Computed values

r2SCAN predicts that VNi3Ga2 in P4/mmm has a bare intraband plasma frequency ħω_p of 4.12 eV, an unscreened plasma energy (minimum over polarisation directions) of 3.51 eV, a lowest plasmon excitation energy of 15.21 eV, a solar absorptivity of the opaque material of 43 %, a visible light transmission (VLT) through a 10 nm film of 26 % and a hyperbolic bandwidth of 0.00 eV.
r2SCAN gives Ir3Nb2MgSb3 in Cc, no. 9 an E_above_hull of 0.0 meV atom⁻¹, an E_coh of 5.53 eV per atom, a ρ_calc of 10.63 g/cm^3 and an E_form (SOC) of -0.674 eV per atom.
r2SCAN+U predicts that Co3Zn2O8 in P-1, no. 2 has a ratio of bulk modulus to shear modulus of 3.36, a longitudinal elastic wave velocity (v_l) of 6.40 km/s, a transverse speed of sound of 2.95 km/s, an average speed of sound of 3.33 km/s, a Debye temperature T_D of 463 K and a minimum lattice thermal conductivity of 1.5 W m-1 K-1.
SOGGA11 gives Cu2CsP in I41/amd, no. 141 (remark: doubtful: it includes the strain energy of another functional's geometry) a heat of formation of 0.00 eV per atom.
r2SCAN predicts that BaIrSn2Ge in I4mm has a bare intraband plasma frequency ħω_p of 3.50 eV, an unscreened plasma energy (minimum over polarisation directions) of 3.16 eV, a lowest plasmon excitation energy of 13.01 eV, a plasmonic quality factor −ε_1/ε_2 at 633 nm of 0.06, a solar absorptivity of the opaque material of 44 % and a visible light transmission (VLT) through a 10 nm film of 27 %.
r2SCAN predicts that Sn2Ag3Si3P6 in I-43m, no. 217 (T = 300 K) has a lattice thermal conductivity without isotope scattering of 1.2 W m-1 K-1, a volumetric heat capacity at constant volume of 1.80 MJ/(m³ K), a heat-capacity-weighted relative anharmonic linewidth (% of phonon frequency) of 2.4 and a 100 × F_cubic/F_harmonic at classical thermal displacements of 17.
r2SCAN gives CuSc2Se in Cmcm, no. 63 a 3d-projected local density of states at the Fermi level per eV per scandium atom of 0.79, a 3d-projected local density of states at the Fermi level per eV per copper atom of 0.085 and a 4p-projected local density of states at the Fermi level per eV per selenium atom of 0.059.
r2SCAN predicts that Sn4AuCo in P4/mmm, no. 123 has a m(Co) of 0.66 μB.